According to HSE, the Be_Ga–V_Ga pair in α-gallium mononitride (remark: Be_Ga–v_Ga can rearrange into a lower defect) has a net spin moment (charge -2) of 2 μB and a net spin moment (charge -3) of 1 μB. At the HSE level, Zn on Ga's site next to a vacancy of Sb in zinc-blende GaSb (space group F-43m) (remark: the host may rearrange around Zn_Ga–v_Sb(-2)) shows a net spin moment (charge -2) of 0 μB. According to HSE, the Al_Si–F_O pair in α-quartz silicon(IV) oxide (space group P3_221, No. 154) has a net spin moment (charge +1) of 1 μB, a net spin moment (charge 0) of 0 μB and a net spin moment (charge -2) of 0 μB. At the HSE level, the Al_Si–Y_Hf pair in zircon-type hafnium(IV) silicate shows a net spin moment (charge -1) of 1 μB and a net spin moment (charge -2) of 0 μB. According to HSE, Mg on Si's site next to a vacancy of C in 4H-SiC (space group P63mc) has a net spin moment (charge +1) of 1 μB, a net spin moment (charge 0) of 0 μB, a net spin moment (charge -1) of 1 μB and a net spin moment (charge -2) of 0 μB. At the HSE level, the P_In–Si_In pair in zinc-blende indium monophosphide shows a net spin moment (charge +3) of 0 μB, a net spin moment (charge +2) of 1 μB and a net spin moment (charge +1) of 0 μB. At the HSE level, the V_O–H_i pair in alpha-aluminum(III) oxide (space group R-3c, No. 167) (remark: the atom fills the vacancy) shows a net spin moment (charge +1) of 0 μB. According to HSE, the B_Mg–Ga_Mg pair in rock-salt magnesium monoxide (remark: B_Mg–Ga_Mg(-3) has rearranged away from the named sites; the host may rearrange around B_Mg–Ga_Mg(-3); some electrons of B_Mg–Ga_Mg(-3) may be the host's own) has a net spin moment (charge -3) of 1 μB. According to HSE, interstitial F next to interstitial O in zinc-blende SiGe (space group F-43m) (an ordered alloy) has a net spin moment (charge +1) of 0 μB and a net spin moment (charge -1) of 0 μB. According to HSE, F on O's site next to a vacancy of Ga in β-Ga2O3 (space group C2/m) has a net spin moment (charge 0) of 2 μB, a net spin moment (charge -1) of 1 μB and a net spin moment (charge -2) of 0 μB. According to HSE, the V_O–V_O pair in indium gallium zinc oxide (space group P2/m, No. 10) (an ordered alloy) (remark: v_O–v_O(+4) may not be converged) has a net spin moment (charge +4) of 0 μB.